DFT results

r²SCAN predicts that Pt$_5$Rh [#12] (remark: without LO-TO splitting) has a highest phonon wavenumber at q = 0 (without LO–TO splitting) of 205 cm^-1.
r²SCAN predicts that MnCa$_2$O$_4$ [#139] has a V/N of 11 Å^3/atom.